DFT results

r²SCAN gives the (101) surface of NbRh (Pmma) (ending in Rh over Nb) a work function φ of 4.48 eV.

r2SCAN+U gives Li2Fe2NpO6 (C2/m) a ⟨V_Bader⟩(Li) of 3.0 Å³, a ⟨V_Bader⟩(Fe) of 9.5 Å³, a ⟨V_Bader⟩(Np) of 13.9 Å³ and a ⟨V_Bader⟩(O) of 14.1 Å³.

r²SCAN predicts that NiPS (P2₁/c, #14) has a d_NN(P–S) of 2.14 Å and a d_NN(Ni–P) of 2.24 Å.

r2SCAN+rVV10 gives Cs₂KDyCl₆ (Fm-3m, #225) (remark: 4f levels left out) a distance to the convex hull of 10 meV/atom and a theoretical density of 3.33 g cm⁻³.

r²SCAN predicts that Mo₅N₃₉W₅₆ glass (remark: a learned potential made the glass) has a mass per unit volume of 14.7 g cm⁻³.

r²SCAN gives Rh₄Zn₃Si (I4/mmm, #139) an elastic shear modulus of 95.5 GPa, a Young modulus of 249 GPa, a Poisson's ratio (μ) of 0.30, a theoretical density of 10.1 g cm⁻³, a bulk modulus B of 213 GPa and a universal elastic anisotropy index of 0.09.

PBEsol predicts that BaPdN (P42/mmc) has a lowest zone-center optical phonon frequency (negative if imaginary) of 70.47 1/cm.

PBEsol predicts that Mo₂IrNiSi₂ (F-43m, #216) has an electronic density of states near the Fermi level (within about 0.4 eV) of 0.954 states/eV per atom.

r²SCAN predicts that LaMgZn₄ (P6/mmm, #191) has an interband part of Im ε(ω) at a photon energy of 0.5 eV of 45, an interband part of Im ε(ω) at a photon energy of 0.75 eV of 53, an interband part of Im ε(ω) at a photon energy of 1 eV of 46, an interband part of Im ε(ω) at a photon energy of 1.25 eV of 26, an interband part of Im ε(ω) at a photon energy of 1.5 eV of 21 and an interband part of Im ε(ω) at a photon energy of 2 eV of 19.

HSE06 gives BiSbClF₇ (P-1, #2) a formation energy of -2.22 eV per atom.

r2SCAN+rVV10 gives CdZnSe₂ (Cm, #8) a Cd-projected mean phonon frequency of 102 1/cm, a Zn-projected mean phonon frequency of 144 1/cm and a Se-projected mean phonon frequency of 155 1/cm.

PBEsol predicts that RbTaOBr₄ (C2, #5) (remark: doubtful) has a harmonic mean of the directional hole effective masses of 1.514 m_e.

r²SCAN predicts that Gd₃WO₆(BO₃) (P6₃, #173) has a number of electrons in occupied 5d states per Gd atom of 1.1, an occupied Gd 5d band centre relative to the VBM of -2.71 eV, a number of electrons in occupied 4f states per Gd atom of 7.1, an occupied Gd 4f band centre relative to the VBM of -2.15 eV, a number of electrons in occupied 5d states per W atom of 3.0 and an occupied W 5d band centre relative to the VBM of -4.15 eV.

r2SCAN+SOC gives holes in Rb3Sb2Br9 (P-3m1) a 900 K Seebeck coefficient when doped to 1e+18 carriers per cubic centimeter of 643 uV/K, a 900 K Seebeck coefficient when doped to 1e+19 carriers per cubic centimeter of 444 uV/K, a 900 K Seebeck coefficient when doped to 1e+20 carriers per cubic centimeter of 247 uV/K and a 900 K Seebeck coefficient when doped to 1e+21 carriers per cubic centimeter of 58 uV/K.

r2SCAN with HSE06 band edges predicts that an O self-interstitial (Oᵢ) in alpha-quartz SiO₂ (in the growth limit that most favours this defect) has an E_f(q = +1, E_F = E_VBM) of 2.25 eV, an E_f(q = 0, E_F = E_VBM) of 3.34 eV, an E_f(q = -1, E_F = E_VBM) of 7.29 eV and an E_f(q = -2, E_F = E_VBM) of 12.24 eV.

r2SCAN with HSE06 band edges predicts that YGa₂ on β-Ga₂O₃(100) (remark: this method failed its lab check) has a Schottky barrier Φ_n of -0.12 eV and a Schottky barrier Φ_p of 4.30 eV.